Simulation summary

We ran HSE06 on O in an interstitial position paired with a substitutional Ga impurity in diamond-cubic Ge (Fd-3m, #227) (remark: shallow levels aren't counted) and found that its charge state with the lowest formation energy at every E<sub>F</sub> in the gap is -1 e.